DFT results

[DFT-r2SCAN] Al2Ni2Sc [P4/nmm, No. 129]: states at the Fermi level = 0.54 per eV per atom
[DFT-r2SCAN] Ni2Y5Sb [I4/mcm, No. 140]: states at the Fermi level = 0.81 per eV per atom
[DFT-r2SCAN] Zn3Au5Ag [P63/mcm, No. 193]: states at the Fermi level = 0.26 per eV per atom
[DFT-r2SCAN] Ir6NbHf [P4/mmm, No. 123]: states at the Fermi level = 0.45 per eV per atom
[DFT-r2SCAN] Mg4RhPd3 [R-3m]: states at the Fermi level = 0.23 per eV per atom
[DFT-r2SCAN] Pd8Si2As [C2/m, No. 12]: states at the Fermi level = 0.35 per eV per atom
[DFT-r2SCAN] Hf2AgIn3 [P4/mmm]: states at the Fermi level = 0.47 per eV per atom
[DFT-r2SCAN] Ag2Pd5W [I4/mmm, No. 139]: states at the Fermi level = 0.77 per eV per atom
[DFT-r2SCAN] In4Ir2Hf5 [Pbam, No. 55]: states at the Fermi level = 0.24 per eV per atom
[DFT-r2SCAN] W2Ni3Si [P63/mmc]: states at the Fermi level = 0.66 per eV per atom
[DFT-r2SCAN] Ga6NiMg [R-3m, No. 166]: states at the Fermi level = 0.30 per eV per atom
[DFT-r2SCAN] AuAgBa2 [Pmc21, No. 26]: states at the Fermi level = 0.63 per eV per atom